Computed values

Crystal & Space group & Case & Theory & Remark & Initial-state core-level shift [eV] \\
\hline
Ba$_{2}$CuSi$_{2}$O$_{7}$ & P$\bar{4}$2$_{1}$m & Cu(2p) photoemission peak, reference: copper, in space group 225 & DFT (r2SCAN) & Divalent Cu's line probably comes out about 2 eV too low, so even the shift's sign may be wrong & -1.15 \\
AuRu$_{2}$O$_{3}$F$_{6}$ & Cm & Ru(3d) photoemission peak, reference: ruthenium, in space group 194 & DFT (r2SCAN) & - & 1.99 \\